Compound	Space group	System	Functional	Remark	Result
amorphous ZrO2	-	Pd on Zr's site, mean over sites	r2SCAN	the same calculation in HSE06 failed its lab check; a learned potential made the glass	E(0/2−) - E_VBM 1.38 eV; E(2−/4−) - E_VBM 2.90 eV
BaCaFeSe3	Cmcm	-	r2SCAN+rVV10	-	mean Ba Bader volume 27.3 Å3; mean Ca Bader volume 13.4 Å3; mean Fe Bader volume 14.3 Å3; mean Se Bader volume 35.5 Å3
SrCa8As6	R-3	C dopant on an As site (CAs)	r2SCAN+rVV10 with HSE06 band edges	-	full width at half maximum of the emission band at 300 K for electron capture at charge 0 0.35 eV
RbAgH2Cl4	I222	-	PBEsol+D3	doubtful	harmonic mean of the directional hole effective masses 2.462 m₀
In5NP4	R3m	-	r2SCAN	-	unit cell dimension a 4.056 Å; c-axis length 49.77 Å; crystallographic density D_x 5.003 g/cm³; mean nearest-neighbour distance 2.436 Å
Fe2MoO6	P-1	-	r2SCAN+U	-	incompressibility 54 GPa
VRu2Ga	P4_2/mmc	-	PBEsol	-	energy per atom referenced to the Fm-3m atomic arrangement 48.88 meV/atom
Hf4CN3	P-3m1	-	PBEsol	-	E_form -1.6 eV atom⁻¹
Ba3Mn2RuO9	R3m	-	r2SCAN+U	has imaginary modes	min. phonon freq. (imag. as negative) -362 1/cm; highest phonon frequency ω_max 733 1/cm; highest LO phonon frequency at Γ 733 1/cm
TiVB2	Pmc2_1	at 10 GPa	BEEF-vdW	-	density of electronic states g(E) within roughly 0.2 eV on either side of the Fermi level 0.429 states/eV per atom
cubic NiAl(110)/cubic TiC(100) junction	-	-	r2SCAN+rVV10	-	work per unit area to separate the interface into two free surfaces 2.36 J/m^2; shortest nearest-neighbor distance across the interface 1.95 Å; contact potential V_c 0.230 eV
AgHS	Aem2	+1.5% biaxial strain in the (100) plane, other dimensions held	LDA	doubtful: it relaxed to a cell whose proportions differ from the given one's by over 8%	lowest ω_opt(Γ) (< 0 if imaginary) 55.13 1/cm